[SevenNet-0 (machine-learned potential)] Cr2MoO9 (Cmmm, #65): unit cell volume (Z = 2) = 333.6 Å³
[rev-vdW-DF2] AlB3N2As2 (Pmm2, #25): unit-cell volume (8 atoms) = 109.1 Å³
[rev-vdW-DF2] Pt3PdSe8 (C2/m, #12): conventional cell volume = 540.9 Å³, number of formula units Z = 2
[r²SCAN] V2MoSe (P4/nmm, #129): conventional cell volume (8 atoms) = 129.7 Å³